Calculated properties

| Formula | Symmetry | Functional | Remark | Result |
|---|---|---|---|---|
| AlIn3 | Pm-3m | r²SCAN | - | volume of the unit cell 96.40 Å³; number of formula units Z 1; volume per atom 24.10 Å³ |
| IrCo3Ni | Imm2 | r²SCAN | - | volume of the conventional unit cell (Z = 2) 115.7 Å³ |
| CrNiTe2 | P-3m1 | PBE | - | cell volume 80.23 Å³; number of formula units Z 1; volume per atom 20.06 Å³ |
| CuCsF6 | R-3 | r²SCAN | doubtful: two programs disagree under PBEsol | cell volume (hexagonal axes, 24 atoms) 393.5 Å³ |
| Sr3K3P2Sb | P-62m | PET-OMAD-S (machine-learned potential) | - | cell volume V 286.4 Å³; number of atoms in the cell 9 |
| NbBiK2O6 | Fm-3m | r²SCAN | - | cell volume V 541.2 Å³; number of atoms in the cell 40 |
| BeVSi | P6_3/mmc | r²SCAN | - | cell volume V (6 atoms) 67.92 Å³ |
| Hf3Pd4Si4 | Immm | HSE06 | - | unit cell volume (Z = 2) 348.6 Å³; volume per atom 15.85 Å³ |
| AlNa5Si2O8 | C2 | r²SCAN | - | conventional cell volume (32 atoms) 396.2 Å³ |
| CuPt | P-6m2 | EAM (force field) | - | unit cell volume (Z = 1) 25.34 Å³ |
| MgAs2O6 | C2/m | PET-OMat-S (machine-learned potential) | - | cell volume (Z = 2) 235.9 Å³ |
| SnHfO4 | P2/c | r2SCANh | - | unit cell volume (Z = 2) 144.0 Å³ |